DFT results

r²SCAN+rVV10 gives amorphous Hf51Zr40Sr9 oxide (remark: a learned potential made the glass; this method failed its lab check; its conductivities tend to be low) a diffuson thermal conductivity (Allen-Feldman) at 300 K of 0.852 W m-1 K-1 and a coefficient of thermal diffusivity at 300 K of 0.348 mm²/s. r²SCAN+rVV10 predicts that melt-quenched amorphous (La0.72Al0.28)2O3 (remark: a learned potential made the glass; this method failed its lab check; its conductivities tend to be low) has a diffuson thermal conductivity (Allen-Feldman) at 300 K of 0.730 W m-1 K-1 and a coefficient of thermal diffusivity at 300 K of 0.345 mm²/s. r²SCAN+rVV10 predicts that melt-quenched amorphous Si0.296C0.568N0.136:H (19 at.% H, density 2.777 g/cm³) (remark: a learned potential made the glass; this method failed its lab check; its conductivities tend to be low) has a diffuson thermal conductivity (Allen-Feldman) at 300 K of 1.25 W m-1 K-1 and a coefficient of thermal diffusivity at 300 K of 0.591 mm²/s. r²SCAN+rVV10 gives melt-quenched amorphous Zn-Ge-Si-O (cation ratio Zn:Ge:Si = 50:26:24) (remark: a learned potential made the glass; this method failed its lab check; its conductivities tend to be low) a diffuson thermal conductivity (Allen-Feldman) at 300 K of 0.666 W m-1 K-1 and a coefficient of thermal diffusivity at 300 K of 0.282 mm²/s. r²SCAN+rVV10 predicts that melt-quenched amorphous silicon-tellurium (49 at.% Si and 51 at.% Te) (remark: a learned potential made the glass; this method failed its lab check; its conductivities tend to be low) has a diffuson thermal conductivity (Allen-Feldman) at 300 K of 0.135 W m-1 K-1 and a coefficient of thermal diffusivity at 300 K of 0.117 mm²/s. r²SCAN+rVV10 predicts that melt-quenched amorphous IZO (Zn:In = 69:31) (remark: a learned potential made the glass; this method failed its lab check; its conductivities tend to be low) has a diffuson thermal conductivity (Allen-Feldman) at 300 K of 0.804 W m-1 K-1 and a coefficient of thermal diffusivity at 300 K of 0.301 mm²/s. r²SCAN+rVV10 predicts that melt-quenched amorphous B-doped SiO2 (10 cation % B) (remark: a learned potential made the glass; this method failed its lab check; its conductivities tend to be low) has a diffuson thermal conductivity (Allen-Feldman) at 300 K of 0.866 W m-1 K-1 and a coefficient of thermal diffusivity at 300 K of 0.542 mm²/s. r²SCAN+rVV10 gives melt-quenched amorphous La-Ti-O (cation ratio La:Ti = 61:39) (remark: a learned potential made the glass; this method failed its lab check; its conductivities tend to be low) a diffuson thermal conductivity (Allen-Feldman) at 300 K of 0.778 W m-1 K-1 and a coefficient of thermal diffusivity at 300 K of 0.342 mm²/s. r²SCAN+rVV10 predicts that amorphous Si53Ca47 oxide (remark: a learned potential made the glass; this method failed its lab check; its conductivities tend to be low) has a diffuson thermal conductivity (Allen-Feldman) at 300 K of 0.816 W m-1 K-1 and a coefficient of thermal diffusivity at 300 K of 0.399 mm²/s. r²SCAN+rVV10 gives melt-quenched amorphous Al-Si-Hf-Zr-O (cation ratio Al:Si:Hf:Zr = 39:31:21:9) (remark: a learned potential made the glass; this method failed its lab check; its conductivities tend to be low) a diffuson thermal conductivity (Allen-Feldman) at 300 K of 0.866 W m-1 K-1 and a coefficient of thermal diffusivity at 300 K of 0.382 mm²/s. r²SCAN+rVV10 predicts that amorphous As14Te74Se12 (remark: a learned potential made the glass; this method failed its lab check; its conductivities tend to be low) has a diffuson thermal conductivity (Allen-Feldman) at 300 K of 0.139 W m-1 K-1 and a coefficient of thermal diffusivity at 300 K of 0.121 mm²/s. r²SCAN+rVV10 gives amorphous Zr77Y23 oxide (remark: a learned potential made the glass; this method failed its lab check; its conductivities tend to be low) a diffuson thermal conductivity (Allen-Feldman) at 300 K of 0.988 W m-1 K-1 and a coefficient of thermal diffusivity at 300 K of 0.403 mm²/s. r²SCAN+rVV10 gives amorphous Sn38Ga26In20Zn16 oxide (remark: a learned potential made the glass; this method failed its lab check; its conductivities tend to be low) a diffuson thermal conductivity (Allen-Feldman) at 300 K of 0.818 W m-1 K-1 and a coefficient of thermal diffusivity at 300 K of 0.319 mm²/s. r²SCAN+rVV10 predicts that amorphous Ge8P7Se54S31 (remark: a learned potential made the glass; this method failed its lab check; its conductivities tend to be low) has a diffuson thermal conductivity (Allen-Feldman) at 300 K of 0.126 W m-1 K-1 and a coefficient of thermal diffusivity at 300 K of 0.0987 mm²/s. r²SCAN+rVV10 predicts that melt-quenched amorphous gallium-germanium-sulfur (16 at.% Ga, 50 at.% Ge and 34 at.% S) (remark: a learned potential made the glass; this method failed its lab check; its conductivities tend to be low) has a diffuson thermal conductivity (Allen-Feldman) at 300 K of 0.319 W m-1 K-1 and a coefficient of thermal diffusivity at 300 K of 0.190 mm²/s. r²SCAN+rVV10 gives amorphous As45In15Se40 (remark: a learned potential made the glass; this method failed its lab check; its conductivities tend to be low) a diffuson thermal conductivity (Allen-Feldman) at 300 K of 0.164 W m-1 K-1 and a coefficient of thermal diffusivity at 300 K of 0.115 mm²/s.